DFT results

With r2SCAN, harmonic, at constant volume, we obtain for AlPt4SiZn (P4/mmm, No. 123) a harmonic phonon specific heat C_ph at 298 K using the r2SCAN functional of 162.4 J/(mol K).